Compound & Space group & Case & measured & Theory & Remark & Result \\
\hline
La$_{3}$Mg$_{3}$In$_{8}$ & Immm, orthorhombic & - & - & DFT-r2SCAN & - & mean Bader basin volume (La) 26.3 Å³; mean Bader basin volume (Mg) 10.8 Å³; mean Bader basin volume (In) 32.1 Å³ \\
σ-Ta2Al & P42/mnm & at 300 K & - & DFT-r2SCAN & - & cubic forces at classical thermal displacements percent of harmonic 11; four phonon percent of heat carrying phonons scattering 9; tunnelling percent of conductivity 1 \\
calcium thiogallate (CaGa$_{2}$S$_{4}$) & Cccm, orthorhombic & - & - & DFT-r2SCAN & - & bulk modulus 44 GPa \\
C12H28O4P2PtS4 & P-1 & - & - & r2SCAN+rVV10 & - & bulk modulus 10 GPa \\
TiPdGe & Pnma, orthorhombic & conduction electrons & - & r2SCAN + SOC & The undoped crystal's own electrons and holes change the coefficient by 10 μV/K or more up to 10²⁰ per cm³ at 300 K, up to 10²¹ at 600 K and up to 10²¹ at 900 K, and the second set's often at heavier doping and lower temperature too. Those values, of which some even have their sign reversed, hang on the overlap, and on giving electrons and holes the same relaxation time. HSE06 gives these bands no gap & highest power factor over relaxation time (300 K) 5.5 ×10¹⁰ W/(m K² s); highest power factor over relaxation time (600 K) 12 ×10¹⁰ W/(m K² s); highest power factor over relaxation time (900 K) 6.1 ×10¹⁰ W/(m K² s) \\
Ca$_{2}$Ru$_{7}$O$_{18}$ & P$\bar{1}$, triclinic & Ru-99 Mossbauer data & - & DFT-r2SCAN & - & mean isomer shift against Ru metal -0.08 mm/s \\
ordered CsPbI$_{0.5}$Cl$_{2.5}$ & Amm2, orthorhombic & - & - & DFT-r2SCAN & - & r2SCAN gap without the coupling 2.44 eV \\
praseodymium pentaphosphide (PrP$_{5}$) & P2$_{1}$/m, monoclinic & - & - & DFT-r2SCAN & - & elastic constant (C44) 33.6 GPa; elastic constant (C55) 33.8 GPa; elastic constant (C66) 39.2 GPa; elastic constant (C15) -21.4 GPa; elastic constant (C25) -3.9 GPa; elastic constant (C35) -12.4 GPa \\
LaPdAgAu & R3m, rhombohedral & - & - & DFT-r2SCAN & - & quadrupole coupling size (Pd) 159 MHz; highest NQR line (Pd) 47.6 MHz; field gradient Vzz (Ag) 10.0 ×10²¹ V/m²; field gradient's asymmetry (Ag) 0.00 \\
YZn$_{2}$Sn & P4/mmm, tetragonal & - & - & DFT-r2SCAN & - & plasma frequency 5.66 eV; rms Fermi velocity 9.51 ×10⁵ m/s; resistivity times mean free path 15.0 ×10⁻¹⁶ Ω m²; lowest plasma frequency 5.65 eV; highest plasma frequency 5.67 eV; resistivity times mean free path along best axis 14.8 ×10⁻¹⁶ Ω m² \\
Au3CuCl4 & I-42m & - & - & DFT-r2SCAN & - & lowest optical phonon at the zone centre (negative if imaginary) -77.34 cm⁻¹ \\
fergusonite LaNbO4 & C2/c & La on Nb's site & - & r2SCAN with HSE06 band edges & further charges may be stable & unpaired electrons (charge +2) 0.00; unpaired electrons (charge -1) 1; unpaired electrons (charge -2) 0.00 \\
MgPtSn2 & I4/mmm & - & - & DFT-r2SCAN & - & density 8.03 g/cm³; energy above competing phases 255 meV/atom; cohesive energy 3.77 eV/atom; states at Fermi level 0.42 per eV per atom \\
La$_{2}$NiGa$_{3}$ & Pmm2, orthorhombic & - & - & DFT-PBEsol & - & formation energy -0.6 eV per atom \\
KPbPS4 & Pnma & - & KPbPS4 (orthorhombic): density 3.665 g/cm³ (single crystal, calculated from lattice parameters, X-ray) & r2SCAN+rVV10 & - & shear modulus 6.8 GPa; Young's modulus 18.5 GPa; Poisson ratio 0.37; density 3.77 g/cm³; hydrostatic bulk modulus 23.3 GPa; universal anisotropy index 5.5 \\
PbO/Sb$_{2}$Te$_{3}$ heterobilayer & - & - & - & HSE06 with r2SCAN's spin-orbit shift & - & calculated lower sheet's gap 0.718 eV; calculated upper sheet's gap 3.56 eV \\
Ba2FeGe2O7 & P-421m & - & - & r2SCAN+U & - & electrons per atom (filled shells, Ge 4p) 1.0; band centre from the valence band top (filled shells, Ge 4p) -5.61 eV; electrons per atom (filled shells, O 2p) 5.1; band centre from the valence band top (filled shells, O 2p) -3.97 eV \\
La$_{3}$Fe$_{2}$Si$_{4}$ & C2/m, monoclinic & - & - & DFT-r2SCAN & metallic, and in good metals electrons carry most of the heat & bulk over shear modulus 1.69; longitudinal sound speed 4.97 km/s; transverse sound speed 2.86 km/s; mean sound speed 3.18 km/s; Debye temperature 342 K; minimum lattice thermal conductivity 0.78 W/(m K) \\
La$_{3}$Mg$_{7}$Ge$_{4}$ & C2/m, monoclinic & - & - & DFT-r2SCAN & - & wavelength (dip in reflectance) 480 nm; reflectance (dip in reflectance) 51 % \\
Ta$_{3}$W$_{4}$GeSi$_{13}$ & I4mm, tetragonal & - & - & r2SCAN+rVV10 & - & shear modulus 185 GPa; Young's modulus 432 GPa \\
NaICl$_{3}$ & C2/m, monoclinic & - & - & r2SCAN+rVV10 & - & electron mass (at 15° from [10−1]) 0.66 m_e; electron mass (along b) 1.8 m_e; electron mass (at 23° from [101]) 39 m_e \\
Nb2MoO8 & P1 & - & - & DFT-r2SCAN & - & shear modulus 56 GPa; Young's modulus 147 GPa \\
HfNi$_{2}$Ga on top of 3C-SiC (001) & - & - & - & r2SCAN with HSE06 band edges & this method failed its lab check & electron barrier 0.78 eV; hole barrier 1.44 eV \\
cubic sodium sulfide & - & S$_\text{i}$ center, at the allowed chemical potentials that minimize its formation energy & - & r2SCAN with HSE06 band edges & further charges may be stable & formation energy with Fermi level in mid gap 1.04 eV \\